Simulation summary

When Ba2 Mn1 Np1 S6 in #12 is calculated with r²SCAN, the magnetic moment is 0.60 μ_B/atom.
When Al4 Co1 O8 Zn1 in #216 is calculated with LDA, the magnetic moment is 0.21 μ_B/atom.
We ran LDA on As1 Np1 Te1 in #129 and found that its magnetic moment is 1.18 μ_B/atom.
When Ge1 La2 Ni4 P3 in #99 is calculated with r²SCAN, the magnetic moment is 0.00 μ_B/atom.